Crystal; Space group; Functional; Result
tetragonal Ba1 Cl4 Pb1; P4/mmm, no. 123; r2SCAN-L; cell volume (6 atoms) 181.9 Å³
monoclinic C2 Hg1 N2 Se2; P21/c, no. 14; PET-OMAD-S+D3(BJ) (machine-learned potential); "volume of the unit cell (Z = 2) 271.0 Å³; volume per atom 19.36 Å³"
tetragonal Al2 Ba1 O12 Pb3 Ta2; I4mm, no. 107; DFT-PBEsol; conventional cell volume (Z = 2) 491.5 Å³
rhombohedral ordered Mg0.25Cd0.75Te; R3m, no. 160; DFT-PBEsol; unit-cell volume (hexagonal axes, 24 atoms) 815.2 Å³